Computed values

[r²SCAN] CCr6N3 in R3: Cr 3d PDOS at EF (states/eV/Cr atom) = 0.62, C 2p PDOS at EF (states/eV/C atom) = 0.089, N 2p PDOS at EF (states/eV/N atom) = 0.080
[r²SCAN] As2Bi2Pd7Zn in C2/m: Pd 4d PDOS at EF (states/eV/Pd atom) = 0.24, Zn 3d PDOS at EF (states/eV/Zn atom) = 0.010, Bi 6s PDOS at EF (states/eV/Bi atom) = 0.032, Bi 6p PDOS at EF (states/eV/Bi atom) = 0.64, As 4s PDOS at EF (states/eV/As atom) = 0.042, As 4p PDOS at EF (states/eV/As atom) = 0.52